Compound & Symmetry & Case & Functional & Remark & Highest zone-center phonon frequency [cm⁻¹] \\
\hline
UVSe3 & Pnma & - & r2SCAN meta-GGA & without LO-TO splitting & 249 \\
tetragonal Ag$_2$CdSiSe$_4$ & No. 121 & uniaxial ε_[001] = +1%, ε$_⊥$ = 0 & HSE06 hybrid DFT & without LO-TO splitting & 415 \\
Rb2AuI & P4/mmm & - & r2SCAN meta-GGA & without LO-TO splitting & 92 \\
cubic Ba$_2$MnSnO$_6$ & No. 225 & - & r2SCAN+U & without LO-TO splitting & 716 \\
W4VRu & P4/mmm & - & DFT (PBEsol) & without LO-TO splitting & 285 \\
RbAlIn2I6 & R3 & - & DFT (PBEsol) & without LO-TO splitting & 223 \\
WGaBr6 & F-43m & - & PET-MAD-S 1.6 (machine-learned potential) & without LO-TO splitting & 236 \\
tetragonal Sr$_2$CuGaO$_3$S & No. 129 & - & r2SCAN meta-GGA & without LO-TO splitting & 641 \\
tetragonal Sc$_4$ZrAg$_5$ & No. 123 & - & PET-OMat-S (machine-learned potential) & without LO-TO splitting & 197 \\
Hf2Si3C5 & I-4m2 & - & MACE-MPA-0 (machine-learned potential) & without LO-TO splitting & 695 \\
orthorhombic VWIrNi & No. 47 & - & HSE12 & without LO-TO splitting & 281 \\
Co2Ge3O8 & C2/m & - & DFT (PBEsol) & without LO-TO splitting & 704 \\
trigonal CsPbIrH$_6$ & No. 156 & at the lattice parameters of RbPbIrH$_6$ & DFT (PBEsol) & without LO-TO splitting & 2055 \\
α-LiErO$_2$ & - & - & r2SCAN meta-GGA & has imaginary modes; without LO-TO splitting & 522 \\
Sc4AsSe3 & Cmmm & +3% biaxial strain in the (001) plane & r2SCAN meta-GGA & without LO-TO splitting & 255 \\
orthorhombic RbIO$_2$F$_2$ & No. 29 & - & r2SCAN meta-GGA & without LO-TO splitting & 853 \\
monoclinic NaCdSbS$_3$ & No. 15 & - & r2SCAN meta-GGA & without LO-TO splitting & 337 \\
Gd2BiO2 & I4/mmm & +1% biaxial strain in the (001) plane & r2SCAN meta-GGA & without LO-TO splitting & 495 \\
C6H4MoN6O8Zn2 & I-42m & - & r2SCAN+rVV10 & without LO-TO splitting & 3244 \\
hexagonal VWSe$_2$S$_2$ & No. 187 & - & r2SCAN+U+rVV10 & without LO-TO splitting & 427 \\
trigonal SrInGeH & No. 156 & - & r2SCAN meta-GGA & without LO-TO splitting & 1078 \\
tetragonal FeRu$_3$ & No. 139 & - & DFT (PBEsol) & not the ground state; without LO-TO splitting & 227 \\
GaAlBSb3 & C2221 & - & PET-MAD-S 1.6 (machine-learned potential) & without LO-TO splitting & 520 \\
monoclinic CrFe$_2$Te$_4$ & No. 12 & - & MACE-MPA-0 (machine-learned potential) & without LO-TO splitting & 189 \\
rhombohedral HfNb$_4$ & No. 166 & at the lattice parameters of TiNb$_4$ & r2SCAN meta-GGA & without LO-TO splitting & 195 \\
ScY4N5 & I4/m & on the lattice of ScIn4N5 & r2SCAN meta-GGA & without LO-TO splitting & 593 \\
rhombohedral Ga$_6$Si$_5$ & No. 167 & at the lattice parameters of Al$_6$Si$_5$ & r2SCAN meta-GGA & without LO-TO splitting & 416 \\
Na2CoP2O7 & P42/mnm & - & r2SCAN+U & has imaginary modes; without LO-TO splitting & 1232 \\
tetragonal Sr$_2$ScPO$_6$ & No. 139 & at the lattice parameters of Sr$_2$ScSbO$_6$ & r2SCAN meta-GGA & without LO-TO splitting & 658 \\
L10 NbIr & - & uniaxially strained by -0.5% along [100] & DFT (PBEsol) & without LO-TO splitting & 211 \\
monoclinic benzene (C$_6$H$_6$) & No. 14 & under 1 GPa & HSE06+D3 & without LO-TO splitting & 3224 \\
cubic Cu$_3$Si & No. 221 & - & r2SCAN meta-GGA & without LO-TO splitting & 283 \\